Calculated properties

formula & space group & method & result \\
\hline
orthorhombic Zn$_6$Ag$_5$ & Immm, #71 & r2SCAN & Ag 4d PDOS at E$_F$ (states/eV/Ag atom) 0.039; Zn 3d PDOS at E$_F$ (states/eV/Zn atom) 0.004 \\
orthorhombic Pt$_2$MnTi & Pmmm, #47 & r2SCAN & Ti 3d PDOS at E$_F$ (states/eV/Ti atom) 1.34; Mn 3d PDOS at E$_F$ (states/eV/Mn atom) 0.44; Pt 5d PDOS at E$_F$ (states/eV/Pt atom) 0.25 \\
tetragonal TlPd$_5$As & P4/mmm, #123 & r2SCAN & Pd 4d PDOS at E$_F$ (states/eV/Pd atom) 0.11; Tl 6s PDOS at E$_F$ (states/eV/Tl atom) 0.041; Tl 6p PDOS at E$_F$ (states/eV/Tl atom) 0.15; As 4s PDOS at E$_F$ (states/eV/As atom) 0.027; As 4p PDOS at E$_F$ (states/eV/As atom) 0.21 \\
Mo2Pd4Pt3 & P-1 & r2SCAN & Mo 4d PDOS at E$_F$ (states/eV/Mo atom) 1.10; Pd 4d PDOS at E$_F$ (states/eV/Pd atom) 0.44; Pt 5d PDOS at E$_F$ (states/eV/Pt atom) 0.53 \\
BaAg3Bi2 & C2/m & r2SCAN+rVV10 & Ba 5d PDOS at E$_F$ (states/eV/Ba atom) 0.25; Ag 4d PDOS at E$_F$ (states/eV/Ag atom) 0.056; Bi 6s PDOS at E$_F$ (states/eV/Bi atom) 0.022; Bi 6p PDOS at E$_F$ (states/eV/Bi atom) 0.51 \\
SrAg2ZnAl & Imm2 & r2SCAN & Sr 4d PDOS at E$_F$ (states/eV/Sr atom) 0.45; Ag 4d PDOS at E$_F$ (states/eV/Ag atom) 0.048; Zn 3d PDOS at E$_F$ (states/eV/Zn atom) 0.009; Al 3p PDOS at E$_F$ (states/eV/Al atom) 0.75 \\
monoclinic NiHf$_2$As & P2$_1$/m, #11 & r2SCAN & Hf 5d PDOS at E$_F$ (states/eV/Hf atom) 0.70; Ni 3d PDOS at E$_F$ (states/eV/Ni atom) 0.48; As 4s PDOS at E$_F$ (states/eV/As atom) 0.009; As 4p PDOS at E$_F$ (states/eV/As atom) 0.071 \\
CsCl-type HgMg & - & r2SCAN & Hg 5d PDOS at E$_F$ (states/eV/Hg atom) 0.010 \\
orthorhombic Ir$_2$RhSr$_2$ & Immm, #71 & r2SCAN & Sr 4d PDOS at E$_F$ (states/eV/Sr atom) 0.13; Rh 4d PDOS at E$_F$ (states/eV/Rh atom) 0.59; Ir 5d PDOS at E$_F$ (states/eV/Ir atom) 0.57 \\
Nb2Ni3Ga & Fmmm & r2SCAN & Nb 4d PDOS at E$_F$ (states/eV/Nb atom) 0.67; Ni 3d PDOS at E$_F$ (states/eV/Ni atom) 0.51; Ga 4s PDOS at E$_F$ (states/eV/Ga atom) 0.033; Ga 4p PDOS at E$_F$ (states/eV/Ga atom) 0.18 \\
monoclinic CoNi$_2$Se$_4$ & C2/m, #12 & r2SCAN & Ni 3d PDOS at E$_F$ (states/eV/Ni atom) 0.32; Co 3d PDOS at E$_F$ (states/eV/Co atom) 0.55; Se 4p PDOS at E$_F$ (states/eV/Se atom) 0.32 \\
cubic AlZrAg$_2$ & Fm$\bar{3}$m, #225 & r2SCAN & Ag 4d PDOS at E$_F$ (states/eV/Ag atom) 0.055; Zr 4d PDOS at E$_F$ (states/eV/Zr atom) 0.83; Al 3p PDOS at E$_F$ (states/eV/Al atom) 0.21 \\
monoclinic Cr$_4$Sc$_2$Si$_3$C$_3$ & C2/c, #15 & r2SCAN & Sc 3d PDOS at E$_F$ (states/eV/Sc atom) 0.26; Cr 3d PDOS at E$_F$ (states/eV/Cr atom) 0.43; Si 3p PDOS at E$_F$ (states/eV/Si atom) 0.086; C 2p PDOS at E$_F$ (states/eV/C atom) 0.062 \\
hexagonal Pt$_3$CaGe$_2$ & P6/mmm, #191 & r2SCAN & Ca 3d PDOS at E$_F$ (states/eV/Ca atom) 0.31; Pt 5d PDOS at E$_F$ (states/eV/Pt atom) 0.57; Ge 4s PDOS at E$_F$ (states/eV/Ge atom) 0.084; Ge 4p PDOS at E$_F$ (states/eV/Ge atom) 0.48 \\
hexagonal BiGaMg$_{14}$ & P$\bar{6}$m2, #187 & r2SCAN & Ga 4s PDOS at E$_F$ (states/eV/Ga atom) 0.065; Ga 4p PDOS at E$_F$ (states/eV/Ga atom) 0.52; Bi 6s PDOS at E$_F$ (states/eV/Bi atom) 0.011; Bi 6p PDOS at E$_F$ (states/eV/Bi atom) 0.30 \\
pyrochlore Ru$_2$Eu$_2$O$_7$ & - & r2SCAN & Eu 5d PDOS at E$_F$ (states/eV/Eu atom) 0.056; Eu 4f PDOS at E$_F$ (states/eV/Eu atom) 3.07; Ru 4d PDOS at E$_F$ (states/eV/Ru atom) 1.43; O 2p PDOS at E$_F$ (states/eV/O atom) 0.22 \\